| compound | symmetry | method | cell volume V (6 atoms) [Å³] |
|---|---|---|---|
| Tl$_{3}$CdBa$_{2}$ | P3m1, #156 | r2SCAN meta-GGA | 206.8 |